Calculated properties

| Formula | Symmetry | Method | Result |
|---|---|---|---|
| monoclinic C24H14O | P2_1, #4 | r²SCAN+rVV10 | formation energy relative to the convex hull 167 meV per atom; cohesive energy per atom 5.67 eV/atom; volumetric mass density 1.49 g cm⁻³ |
| triclinic BaCu(SO4)2 | P-1, #2 | r²SCAN+U | formation energy relative to the convex hull 27 meV per atom; volumetric mass density 4.27 g cm⁻³ |